Calculations on tetragonal ScAlN2 (I4_1/amd) with SevenNet-0 (machine-learned potential) yield a unit cell volume of 162.4 Å³ and a number of formula units Z of 4.